formula	symmetry	method	remark	ΔE_f [eV per atom]	experiment
4H-SiC	P63mc	DFT-r2SCAN	-	-0.36	formation enthalpy -66.6 kJ/mol (4H)
BaAg2GeTe4	I222, orthorhombic	r2SCAN+rVV10	-	-0.59	-
Al3BS6	P6_3, hexagonal	HSEsol	-	-0.98	-
Zn3CdS2Se2	R-3m, rhombohedral	r2SCAN-L	doubtful: it includes the strain energy of another functional's geometry	-0.57	-
Rb2NpF8	I4/mmm, tetragonal	DFT-r2SCAN	-	-3.20	-
CaLaN4	C2	PET-OMAD-S (machine-learned potential)	-	-0.70	-
MgZn3Se2Te2	Amm2, orthorhombic	vdW-DF3-opt1	-	-0.63	-
SrSc2FeO6	R-3	LAK	doubtful: it includes the strain energy of another functional's geometry	-2.84	-
Td-niobium iridium tetratelluride	-	r2SCAN+rVV10	-	-0.47	-
CaZn2As2	P-3m1, trigonal	r2SCAN+rVV10	-	-0.80	-
Hf3RuIr2	Cmmm, orthorhombic	DFT-r2SCAN	-	-0.91	-
Hf6SnBi2	P-62m, hexagonal	DFT-HSE06	-	-0.25	-
Ti2NiSb	P2_1/m, monoclinic	DFT-r2SCAN	-	-0.44	-
NbRu2Al6	Fmmm, orthorhombic	PET-OMat-S (machine-learned potential)	-	-0.43	-
chromium disulfide (CrS2)	Fmm2, orthorhombic	RPA@PBEsol	doubtful: it includes the strain energy of another functional's geometry	-0.81	-
Nb2Ge	I4/mcm, tetragonal	DFT (LDA)	doubtful: it includes the strain energy of another functional's geometry	-0.41	-
K2CeYS4	P2/m, monoclinic	r2SCAN+rVV10	-	-2.17	-
Mg2HgSe3	Cc	r2SCAN+rVV10	-	-1.03	-
Hf2WPd	P4/mmm, tetragonal	DFT-r2SCAN	-	-0.35	-
Li2NdCuOSe2	P4/nmm	r2SCAN+rVV10	-	-1.80	-
AgInGe2As4	I-4, tetragonal	r2SCAN+rVV10	-	-0.07	-
La3NbO4S3	Pna2_1, orthorhombic	DFT-r2SCAN	-	-3.02	-
half-Heusler HfNiSn	F-43m	revPBE+D3	-	-0.63	-
C3H3BrN2	P2_1/c, monoclinic	r2SCAN+rVV10	-	-0.01	-